At the r²SCAN+rVV10 level, K3Ag2SnCl9 (P-3m1, no. 164) shows a conventional cell volume of 412.8 Å³, a number of formula units Z of 1 and a volume per atom of 27.52 Å³.
At the r2SCAN meta-GGA level, ZnBeWMoN4 (Pm, no. 6) shows a volume of the conventional unit cell (16 atoms) of 154.4 Å³.
According to DFT-LDA, ordered In0.8Al0.2P0.2Sb0.8 (P4mm, no. 99) has a cell volume V (10 atoms) of 259.3 Å³ and a volume per atom of 25.93 Å³.
According to r²SCAN+rVV10, BaAg5 (P6/mmm, no. 191) has a conventional cell volume of 133.0 Å³ and a number of atoms in the cell of 6.
According to PET-OMAD-S (machine-learned potential), Mo2Al2C (P6_3/mmc, no. 194) has a unit cell volume of 142.9 Å³, a number of atoms in the cell of 10 and a volume per atom of 14.29 Å³.
At the r2SCAN meta-GGA level, Ba5CAs2 (I4/m, no. 87) shows a unit-cell volume of 1191 Å³, a number of atoms in the cell of 32 and a volume per atom of 37.23 Å³.
At the r2SCAN meta-GGA level, Ga2SSe2 (Imm2, no. 44) shows a unit cell volume (10 atoms) of 243.1 Å³.
According to r²SCAN+SOC, Sr2Pt2InSi (P4mm, no. 99) has a unit-cell volume of 150.8 Å³ and a number of formula units Z of 1.
At the r²SCAN-L level, SrYAuSe3 (Cmcm, no. 63) shows a conventional cell volume (24 atoms) of 612.5 Å³.
According to r2SCAN meta-GGA, Fe2Rh3BeAl4 (P4/mmm) has a unit-cell volume of 123.4 Å³ and a number of atoms in the cell of 10.
According to r2SCAN meta-GGA, SrSbF7 (P-1, no. 2) has a unit cell volume of 268.2 Å³ and a number of formula units Z of 2.
According to r2SCAN meta-GGA, ordered SrLaCd0.5Zn0.5Tl (P-4m2, no. 115) has a unit cell volume of 248.2 Å³ and a number of atoms in the cell of 8.
At the r²SCAN+rVV10 level, Ba3GaN3 (P6_3/m, no. 176) shows a unit-cell volume of 314.0 Å³, a number of atoms in the cell of 14 and a volume per atom of 22.43 Å³.
According to PET-OMAD-S+D3(BJ) (machine-learned potential), chalcopyrite copper aluminium ditelluride has a cell volume V (16 atoms) of 416.4 Å³.
At the HSE06 hybrid DFT level, InBNP (R3m, no. 160) shows a cell volume V (hexagonal axes) of 165.4 Å³ and a number of formula units Z of 3.
At the DFT (PBEsol) level, B2 TiAu shows a volume of the conventional unit cell (2 atoms) of 33.44 Å³.
At the HSE06+D3 level, BaS (barium monosulfide) (Cmcm, no. 63) shows a unit-cell volume (Z = 4) of 229.8 Å³ and a volume per atom of 28.73 Å³.
At the DFT (PBEsol) level, La2Pt2Cd (C2/m) shows a volume of the unit cell of 232.0 Å³, a number of formula units Z of 2 and a volume per atom of 23.20 Å³.
According to r2SCAN meta-GGA, Ti5H (Cmmm, no. 65) has a unit cell volume of 355.7 Å³ and a number of atoms in the cell of 24.
At the MACE-MPA-0 (machine-learned potential) level, Ba4Sr6PdPt (Pmmm, no. 47) shows a volume of the conventional unit cell of 599.1 Å³ and a number of formula units Z of 1.
At the PET-OMAD-S (machine-learned potential) level, ordered In0.25Ga0.75As0.5Sb0.5 (Pm, no. 6) shows a unit cell volume of 215.2 Å³ and a number of atoms in the cell of 8.
At the MACE-MPA-0 (machine-learned potential) level, SrIrRhS6 (P312, no. 149) shows a unit cell volume of 188.5 Å³, a number of atoms in the cell of 9 and a volume per atom of 20.95 Å³.
According to SCAN+rVV10, Pb2NbO4 (I4/mmm, no. 139) has a volume of the conventional unit cell (14 atoms) of 209.2 Å³.
According to r2SCAN meta-GGA, Li2ScIrO6 (P2_1/c, no. 14) has a cell volume of 204.4 Å³, a number of formula units Z of 2 and a volume per atom of 10.22 Å³.
At the HSE06 hybrid DFT level, Sr3PbSe3S (Pm-3m, no. 221) shows a volume of the unit cell (Z = 1) of 235.9 Å³.
According to r2SCAN meta-GGA, ZnAl2Si2 (P3, no. 143) has a cell volume (Z = 16) of 1402 Å³ and a volume per atom of 17.52 Å³.
According to SevenNet-0 (machine-learned potential), Cr2PCl (P-4m2, no. 115) has a unit cell volume (4 atoms) of 82.03 Å³ and a volume per atom of 20.51 Å³.
At the DFT (PBEsol) level, ordered Sn0.5Ge2Si0.5N4 (Pm, no. 6) shows a cell volume V (14 atoms) of 178.0 Å³.
At the DFT (PBEsol) level, TiHf2C2N (I4mm, no. 107) shows a cell volume V (Z = 2) of 135.0 Å³.
According to DFT (PBEsol), ZnVAsO6 (Cm) has a unit cell volume of 218.8 Å³ and a number of atoms in the cell of 18.
According to MACE-MPA-0 (machine-learned potential), rock-salt beryllium monoxide has a unit cell volume of 48.80 Å³ and a number of formula units Z of 4.
According to r2SCAN meta-GGA, CaOsPtSi2 (I-4m2, no. 119) has a volume of the unit cell of 169.6 Å³ and a number of atoms in the cell of 10.